[r²SCAN] SrPt2GaGe (P4/nmm): lightness (L*) = 80, CIELAB a* = 1, b* value = 9, C* (CIELAB color) = 9
[r²SCAN] Sc2AuSn (I4/mmm): lightness (L*) = 68, CIELAB a* = -1, b* value = -7, C* (CIELAB color) = 7
[r²SCAN] Mg3Al5 (P63/mmc): lightness (L*) = 93, CIELAB a* = 1, b* value = 0.00, C* (CIELAB color) = 1
[r²SCAN] LaIrSn2 (Cmcm): lightness (L*) = 75, CIELAB a* = 1, b* value = 3, C* (CIELAB color) = 3
[r²SCAN] HfAgGe (I4/mmm): lightness (L*) = 75, CIELAB a* = 2, b* value = 5, C* (CIELAB color) = 5
[r²SCAN] CaPt5P (P4/mmm): lightness (L*) = 80, CIELAB a* = 1, b* value = -1, C* (CIELAB color) = 2
[r²SCAN] PdAg2Al6 (Immm): lightness (L*) = 69, CIELAB a* = 29, b* value = -12, C* (CIELAB color) = 32
[r²SCAN] Ca2Pd3Al5 (Ibam): lightness (L*) = 81, CIELAB a* = 1, b* value = 12, C* (CIELAB color) = 12